Calculated properties

[HSE06] W2Re in Cmmm: lowest zone-center optical phonon frequency (negative if imaginary) = 63.31 1/cm